DFT results

tetragonal GaZnAu₂Ca (I-4m2); r2SCAN; stiffness coefficient c11: 77.8 GPa; stiffness coefficient c12: 74.5 GPa; stiffness coefficient c13: 80.7 GPa; stiffness coefficient c33: 123 GPa; stiffness coefficient c44: 23.2 GPa; stiffness coefficient c66: 20.2 GPa
orthorhombic Al₃AgNiRh (Amm2); PBEsol; theoretical band gap: 0.00 eV
tetragonal InNi₉Sb₂ (P4/mmm); r2SCAN; absolute value of eQV_zz/h at the antimony nucleus: 2.24 MHz; highest Sb NQR frequency: 0.672 MHz
tetragonal ordered Cs₀.₅Na₀.₅Br (P4/nmm), +1.5% (001) biaxial strain, out-of-plane dimension fixed; r2SCAN; strain energy E_s: 1.961 meV per atom; average in-plane normal stress (+ tensile, − compressive): 0.534 GPa
hexagonal SnCdBa (P6₃mc); WC; elastic stiffness constant C33: 35.10 GPa; elastic stiffness constant C44: 37.94 GPa; Poisson's ratio from the Hill-averaged bulk and shear moduli: 0.241; longitudinal wave speed c_L in a polycrystal: 3.308 km/s; speed of sound (shear waves, polycrystal): 1.933 km/s; Debye temperature (elastic): 203.7 K
orthorhombic AgIr₂Ca₂ (Immm); SCAN+rVV10; cell volume per atom: 20.8 Å3/atom
tetragonal SnAu₂Y₂ (P4₂/mnm); r2SCAN; principal EFG component V_zz at the Sn site: 4.05 ×10²¹ V/m²; Sn-site field-gradient asymmetry parameter: 0.00
monoclinic Re₂ScO₆ (P2₁/c); r2SCAN; unscreened free-carrier plasma energy ħω_p: 2.23 eV; lowest principal unscreened plasma frequency: 0.65 eV; lowest plasmon frequency: 11.41 eV; −Re(ε)/Im(ε) at a wavelength of 633 nm: 0.20; fraction of incident sunlight absorbed by an opaque specimen: 62 %; visible transmittance T_vis at a film thickness of 10 nm: 71 %
orthorhombic Zn₂Au₃Ba₃ (Cmcm); r2SCAN; imaginary part of the interband dielectric function at 3 eV: 4.6; imaginary part of the interband dielectric function at 5 eV: 5.2
glassy SiAlTiON (27.2 at.% Si, 8.2 at.% Al, 1.9 at.% Ti, 47.7 at.% O and 15.1 at.% N); r2SCAN (remark: a learned potential made the glass); ΔE_f: -2.450 eV/atom
Pb4CrSb3O13 (R3m); r²SCAN+U; E(VB) − E(VB−1) in the spin channel of the valence-band maximum: 0.05 eV
rhombohedral Al₂Ga₅P₃Sb₄ (R3m), at 3 GPa; r2SCAN; min. optical phonon freq. at Γ (imag. as negative): 30.69 cm^-1
tetragonal ordered Mg₀.₅Zn₁.₅Zr (P4/mmm); r2SCAN; magnetic polarization J: 0.090 T; Fermi-level spin polarization: -16 %
triclinic PtTa₄ (P-1); PET-MAD-S 1.6 (machine-learned potential); Hill shear modulus: 78.17 GPa; aggregate Young's modulus Y (VRH): 204.7 GPa; Poisson's ratio from the Hill-averaged bulk and shear moduli: 0.310; longitudinal wave speed c_L in a polycrystal: 4.018 km/s; speed of sound (shear waves, polycrystal): 2.110 km/s; Debye temperature (elastic): 271.2 K
hexagonal Ga₃Y (P6₃/mmc); r2SCAN (remark: the crystal is unstable); energy released on reaction with solid magnesium: 0.59 eV per Mg atom
Sc3TaO7 (Cmcm); r2SCAN; stiffness coefficient c44: 83.6 GPa; stiffness coefficient c55: 129 GPa; stiffness coefficient c66: 89.4 GPa
Sr2GaVO6 (Fm-3m); r2SCAN; electronic contribution to the dielectric constant: 5.67; ε_0 − ε_∞: 52.5; refractive index: 2.38; Δn: 0.000; below-bandgap Fresnel reflectance: 0.167; electronic contribution to the polarizability: 16.5 Å³ per formula unit
monoclinic SnCa₂SrBr₈ (P2/m); r²SCAN+rVV10; DOS effective mass m_d* of the conduction band: 5.1 mₑ; conduction band effective density of states N_c at 300 K: 2.9e+20 cm^-3; energy distance from the lowest conduction band to the next: 0.12 eV; hole effective mass: 1.1 mₑ; density of states effective mass of holes: 1.3 mₑ; effective density of states for holes at T = 300 K: 3.6e+19 cm^-3
tetragonal AlKTe₂ (I-42d); HSE06+D3; theoretical minimum direct energy gap: 3.01 eV; bandgap calculated with spin–orbit coupling (SOC): 2.88 eV; D_calc: 4.02 g/cc; energy above the lowest-energy combination of other phases: 74 meV per atom
tetragonal Ga₂TlNaTe₄ (P4/mcc); r2SCAN; theoretical minimum direct energy gap: 1.12 eV
rhombohedral PrCsS₂ (R-3m), N dopant on a S site; r²SCAN+rVV10 with HSE06 band edges (remark: further charges may be stable); zero-phonon line (ZPL) for electron capture at q = 0: 2.02 eV
Mg2CuAu4In (R-3m); r2SCAN; DOS at E_F: 0.25 per eV per atom
trigonal Pt₂MnSe₆ (P-31m); r2SCAN; cell volume per atom: 23.3 Å3/atom
monoclinic Al₂Ga₂NP₃ (010) surface (Cm), 3.7 Å thick; r2SCAN; E_vac − E_CBM: 3.35 eV